{"compound": "Ca6Br5Cl7", "space_group": "Amm2", "method": "r²SCAN+rVV10 shifted to the HSE06 gap", "refractive index along the a axis at 589 nm": 1.74, "refractive index along the b axis at 589 nm": 1.69, "refractive index n in the crystallographic c direction at λ = 589 nm": 1.73}
{"compound": "Na3O2Tl", "space_group": "Pnma", "method": "r²SCAN shifted to the HSE06 gap", "refractive index along the a axis at 589 nm": 2.30, "refractive index along the b axis at 589 nm": 2.32, "refractive index n in the crystallographic c direction at λ = 589 nm": 2.28}
{"compound": "dolomite-type barium titanium borate", "method": "r²SCAN shifted to the HSE06 gap", "ordinary index n_o at 589 nm (E ⊥ c)": 1.98, "refractive index n in the crystallographic c direction at λ = 589 nm": 1.84}
{"compound": "CaLa2PtO6", "space_group": "P21/c", "method": "r²SCAN shifted to the HSE06 gap", "index of refraction at 589 nm for light polarized 51° from the c-axis": 2.17, "real part of the refractive index at 589 nm with the electric field 16° off the a axis": 2.19, "refractive index along the b axis at 589 nm": 2.21}
{"compound": "FeO6SbSr2", "space_group": "P-1", "method": "r²SCAN+U shifted to the HSE06 gap", "index of refraction at 589 nm for light polarized 13° from the c-axis": 2.07, "principal refractive index at 589 nm (15° from b)": 2.07, "real part of the refractive index at 589 nm with the electric field 62° off the a axis": 2.09}
{"compound": "Ba2O6PuSb", "space_group": "I4/m", "method": "r²SCAN shifted to the HSE06 gap", "ordinary index n_o at 589 nm (E ⊥ c)": 2.06, "refractive index n in the crystallographic c direction at λ = 589 nm": 2.19}
{"compound": "K4ThSe4", "space_group": "C2/m", "method": "r²SCAN+rVV10 shifted to the HSE06 gap", "real part of the refractive index at 589 nm with the electric field 29° off the a axis": 2.05, "refractive index along the b axis at 589 nm": 2.14, "index of refraction at 589 nm for light polarized 60° from the c-axis": 2.17}
{"compound": "InMgO4V", "space_group": "C2/m", "method": "r²SCAN+U shifted to the HSE06 gap", "refractive index at 589 nm normal to the bc plane": 1.92, "refractive index n in the crystallographic c direction at λ = 589 nm": 1.93, "refractive index along the b axis at 589 nm": 2.05}
{"compound": "Rb2RhF5", "space_group": "P4/mmm", "method": "r²SCAN shifted to the HSE06 gap", "ordinary index n_o at 589 nm (E ⊥ c)": 1.53, "refractive index n in the crystallographic c direction at λ = 589 nm": 1.48}
{"compound": "C6H6OS4", "space_group": "Cc", "method": "r²SCAN+rVV10 shifted to the HSE06 gap", "refractive index along the b axis at 589 nm": 1.78, "RI at 589 nm (close to the ab-plane normal)": 2.05, "real part of the refractive index at 589 nm with the electric field 4° off the a axis": 2.08}
{"compound": "CsTbTe2", "space_group": "P63/mmc", "method": "r²SCAN+rVV10 shifted to the HSE06 gap", "ordinary index n_o at 589 nm (E ⊥ c)": 2.84, "refractive index n in the crystallographic c direction at λ = 589 nm": 2.64}
{"compound": "IK2NaO", "space_group": "P4/mmm", "method": "r²SCAN+rVV10 shifted to the HSE06 gap", "ordinary index n_o at 589 nm (E ⊥ c)": 1.83, "refractive index n in the crystallographic c direction at λ = 589 nm": 1.81}
{"compound": "EuGeK2Se5", "space_group": "P2_1/c", "method": "r²SCAN+rVV10 shifted to the HSE06 gap", "index of refraction at 589 nm for light polarized 27° from the c-axis": 2.21, "refractive index along the b axis at 589 nm": 2.26, "real part of the refractive index at 589 nm with the electric field 27° off the a axis": 2.75}
{"compound": "CdMgO4Sn", "space_group": "Imma", "method": "r²SCAN shifted to the HSE06 gap", "refractive index along the a axis at 589 nm": 1.90, "refractive index along the b axis at 589 nm": 1.96, "refractive index n in the crystallographic c direction at λ = 589 nm": 1.95}
{"compound": "Ca2TiVO6", "space_group": "P21/m", "method": "r²SCAN+U shifted to the HSE06 gap", "refractive index along the b axis at 589 nm": 2.38, "index of refraction at 589 nm for light polarized 10° from the c-axis": 2.42, "real part of the refractive index at 589 nm with the electric field 11° off the a axis": 2.48}
{"compound": "Cl7Li3Pu", "space_group": "Cm", "method": "r²SCAN+rVV10 shifted to the HSE06 gap", "real part of the refractive index at 589 nm with the electric field 28° off the a axis": 1.89, "refractive index along the b axis at 589 nm": 1.94, "index of refraction at 589 nm for light polarized 21° from the c-axis": 1.96}
{"compound": "β-sodium aluminate", "method": "r²SCAN shifted to the HSE06 gap", "refractive index along the a axis at 589 nm": 1.57, "refractive index along the b axis at 589 nm": 1.56, "refractive index n in the crystallographic c direction at λ = 589 nm": 1.57, "observed": "refractive index = 1.566 (at 589 nm)"}
{"compound": "Sr2OSe", "space_group": "P21/c", "method": "r²SCAN+rVV10 shifted to the HSE06 gap", "refractive index along the a axis at 589 nm": 2.11, "n(589 nm, E ⊥ ab)": 2.12, "refractive index along the b axis at 589 nm": 2.12}
{"compound": "Ag2Cs2F6Pb", "space_group": "C2/m", "method": "r²SCAN shifted to the HSE06 gap", "refractive index along the b axis at 589 nm": 1.69, "real part of the refractive index at 589 nm with the electric field 23° off the a axis": 1.70, "index of refraction at 589 nm for light polarized 50° from the c-axis": 1.73}
{"compound": "Gd4Mo4O11", "space_group": "Pbam", "method": "r²SCAN+U shifted to the HSE06 gap", "refractive index along the a axis at 589 nm": 2.80, "refractive index along the b axis at 589 nm": 2.68, "refractive index n in the crystallographic c direction at λ = 589 nm": 2.98}
{"compound": "K2IrH2F8", "space_group": "P21/c", "method": "r²SCAN shifted to the HSE06 gap", "refractive index along the b axis at 589 nm": 1.47, "index of refraction at 589 nm for light polarized 4° from the c-axis": 1.50, "RI at 589 nm (almost normal to the bc plane)": 1.54}
{"compound": "AuBr6CuRb", "space_group": "P1", "method": "r²SCAN+rVV10 shifted to the HSE06 gap", "principal refractive index at 589 nm (48° from b)": 1.95, "real part of the refractive index at 589 nm with the electric field 41° off the a axis": 2.78, "principal refractive index at 589 nm (45° from b)": 3.62}
{"compound": "I2SSr2", "space_group": "R-3m", "method": "r²SCAN+rVV10 shifted to the HSE06 gap", "ordinary index n_o at 589 nm (E ⊥ c)": 2.03, "refractive index n in the crystallographic c direction at λ = 589 nm": 2.04}
{"compound": "hexagonal lanthanum oxysulfide", "method": "r²SCAN shifted to the HSE06 gap", "ordinary index n_o at 589 nm (E ⊥ c)": 2.21, "refractive index n in the crystallographic c direction at λ = 589 nm": 2.23, "observed": "refractive index = 2.21"}
{"compound": "C3S3Sc2Y4", "space_group": "C2/c", "method": "r²SCAN shifted to the HSE06 gap", "refractive index along the a axis at 589 nm": 3.22, "refractive index along the b axis at 589 nm": 3.23, "n(589 nm, E ⊥ ab)": 3.61}
{"compound": "LiC5H3O4N2·H2O", "space_group": "P1", "method": "r²SCAN+rVV10 shifted to the HSE06 gap", "principal refractive index at 589 nm (53° from b)": 1.45, "real part of the refractive index at 589 nm with the electric field 37° off the a axis": 1.79, "index of refraction at 589 nm for light polarized 27° from the c-axis": 1.99}
{"compound": "Ag4Ni3O10Sb2", "space_group": "C2/m", "method": "r²SCAN+U shifted to the HSE06 gap", "n(589 nm, E ⊥ ab)": 2.14, "refractive index along the b axis at 589 nm": 2.22, "refractive index along the a axis at 589 nm": 2.23}
{"compound": "K2NbO6Pa", "space_group": "P4mm", "method": "r²SCAN shifted to the HSE06 gap", "ordinary index n_o at 589 nm (E ⊥ c)": 2.09, "refractive index n in the crystallographic c direction at λ = 589 nm": 2.05}
{"compound": "Tl3PbCl5", "space_group": "P41", "method": "r²SCAN+rVV10 shifted to the HSE06 gap", "ordinary index n_o at 589 nm (E ⊥ c)": 2.26, "refractive index n in the crystallographic c direction at λ = 589 nm": 2.28}
{"compound": "C40H32N2O4", "space_group": "P-1", "method": "r²SCAN+rVV10 shifted to the HSE06 gap", "principal refractive index at 589 nm (32° from b)": 1.72, "real part of the refractive index at 589 nm with the electric field 41° off the a axis": 1.78, "index of refraction at 589 nm for light polarized 33° from the c-axis": 1.99}
{"compound": "C11H8IN3O2", "space_group": "P-1", "method": "r²SCAN+rVV10 shifted to the HSE06 gap", "index of refraction at 589 nm for light polarized 37° from the c-axis": 1.56, "real part of the refractive index at 589 nm with the electric field 44° off the a axis": 1.87, "real part of the refractive index at 589 nm with the electric field 51° off the a axis": 2.15}
{"compound": "O9Ta2Th2", "space_group": "C222_1", "method": "r²SCAN shifted to the HSE06 gap", "refractive index along the a axis at 589 nm": 2.19, "refractive index along the b axis at 589 nm": 2.18, "refractive index n in the crystallographic c direction at λ = 589 nm": 2.23}